Calculated properties

* Ti2N2O (#139): PET-MAD-S 1.6 (machine-learned potential) cell volume V (Z = 2) 141.5 Å³, volume per atom 14.15 Å³
* HgHfNSb (#156): PET-MAD-S 1.6 (machine-learned potential) cell volume V 98.79 Å³, number of atoms in the cell 4, volume per atom 24.70 Å³
* NiMnSc2O6 (P21/c): r2SCAN+U+rVV10 cell volume V (20 atoms) 195.4 Å³
* Na2Ti2O5 (sodium dititanate) (#12): r²SCAN cell volume V (18 atoms) 242.6 Å³
* cadmium copper oxide CdCu4O5 (#8): PBEsol cell volume V (Z = 2) 236.3 Å³, volume per atom 11.81 Å³
* intermetallic Mg5Au5Sn7 (#156): r²SCAN cell volume V (Z = 1) 405.8 Å³
* yttrium nickel telluride Y4NiTe3 (#13): r²SCAN cell volume V (Z = 2) 453.1 Å³, volume per atom 28.32 Å³
* BeO (F-43m): r²SCAN cell volume V 54.72 Å³, number of formula units Z 4
* cesium strontium bismuth bromide CsSrBiBr6 (#149): PBEsol cell volume V (Z = 1) 393.1 Å³
* calcium palladium phosphide CaPdP (#194): rMS-RPBEl cell volume V (Z = 2) 122.7 Å³, volume per atom 20.46 Å³
* intermetallic Sc4NiCu2Ga (#166): PBEsol cell volume V (hexagonal axes) 398.3 Å³, number of formula units Z 3
* sodium aluminum telluride NaAlTe2 (#164): r²SCAN cell volume V 108.2 Å³, number of atoms in the cell 4
* α-silver gallium oxide (#166): r2SCAN+D4 cell volume V (hexagonal axes) 142.6 Å³, number of atoms in the cell 12
* alpha-alumina: BEEF-vdW cell volume V (hexagonal axes, Z = 6) 263.4 Å³
* BiAsSe (#12): rev-vdW-DF2 cell volume V 334.2 Å³, number of atoms in the cell 12
* AlB6N7 (Fmm2): PET-OMat-S+D3(BJ) (machine-learned potential) cell volume V 517.0 Å³, number of formula units Z 4
* rubidium iron fluoride Rb2FeF5 (#123): HSE06 cell volume V 157.8 Å³, number of atoms in the cell 8
* HfVS3Se (Pm): r2SCAN+rVV10 cell volume V 124.5 Å³, number of atoms in the cell 6
* Sb2SiS5 (P21/c): r2SCAN+rVV10 cell volume V (32 atoms) 859.2 Å³
* BaLuAgS2Te (#63): r²SCAN cell volume V (Z = 4) 670.5 Å³
* alpha-SnSe (Pnma): rev-vdW-DF2 cell volume V 219.0 Å³, number of formula units Z 4, volume per atom 27.38 Å³
* Pt3SiGe4 (R3m): optB88-vdW cell volume V (hexagonal axes) 495.0 Å³, number of atoms in the cell 24
* LaInGa2O6 (Pnma): r²SCAN cell volume V (80 atoms) 968.8 Å³, volume per atom 12.11 Å³
* ZnIn4P4Se (#160): PET-OMat-S (machine-learned potential) cell volume V (hexagonal axes, 30 atoms) 779.9 Å³, volume per atom 26.00 Å³
* LuScB4 (Pmmm): r2SCAN+SOC cell volume V 63.44 Å³, number of formula units Z 1
* C11H11BrO2 (#2): r2SCAN+rVV10 cell volume V 493.5 Å³, number of formula units Z 2, volume per atom 9.870 Å³
* Cd5S2SeTe2 (Cm): PBEsol cell volume V 577.1 Å³, number of formula units Z 2
* LaYO3 (lanthanum yttrium oxide) (#73): r²SCAN cell volume V 1331 Å³, number of formula units Z 16
* cobalt zinc vanadium oxide CoZn2V2O8 (#15): PBE+U cell volume V (52 atoms) 550.7 Å³
* intermetallic CoCu (#123): MEAM (force field) cell volume V 23.30 Å³, number of formula units Z 1
* intermetallic MoPt7 (#187): HISS cell volume V (Z = 1) 119.9 Å³, volume per atom 14.99 Å³
* Rb2TlNO4 (#44): PBEsol cell volume V 277.1 Å³, number of formula units Z 2, volume per atom 17.32 Å³